Simulation summary

Compound; Symmetry; System; Theory; Remark; Result
sulvanite-type NbCu₃Te₄; -; Mg on the Cu site; r2SCAN+rVV10 with HSE06 band edges; further charges may be stable; "E_ZPL (hole capture, initial charge 0) 1.02 eV; relaxation energy for hole capture in charge state 0 0.03 eV; vertical emission energy for radiative hole capture by the 0 state 0.99 eV; emission linewidth at room temperature for hole capture by the 0 charge state 0.10 eV"
OsPS; P21/c; -; HSE06; -; "calculated E_g^dir 2.08 eV; calculated band-gap energy (incl. SOC) 1.57 eV"
Ag2ZnGeS4; Pmn21; holes; r2SCAN+SOC; The undoped crystal's own electrons and holes change the coefficient by 10 μV/K or more up to 10¹⁸ per cm³ at 900 K, and the second set's often at heavier doping and lower temperature too. Those values hang on the gap, and on giving electrons and holes the same relaxation time. r2SCAN usually makes a gap too narrow. HSE06 gives these bands a gap of 1.89 eV; (PF/τ)_max (300 K, abs(S) ≥ 100 μV/K) 8.8 ×10¹⁰ W/(m K² s)
trigonal CdLiCsO₂; P3m1, trigonal; -; r2SCAN; -; E_f -1.41 eV/atom
CuGaGeS4; I-4; -; r2SCAN; -; bulk modulus B 52.4 GPa
CaZrV2O8; I-4m2; self-trapped hole; r2SCAN; -; "trapping energy 0.35 eV; energy level above the valence band maximum 0.93 eV; distortion energy E_dist 0.58 eV; hopping barrier 0.13 eV"
monoclinic Sc₃Te₄; C2/m, monoclinic; (110) face, d_slab = 11.6 Å; PBEsol; -; density of states within about 0.2 eV of the Fermi energy 0.509 states/eV per atom
orthorhombic TaK₃Se₄; Pnma, orthorhombic; -; r2SCAN+rVV10; -; VB1–VB2 splitting 0.09 eV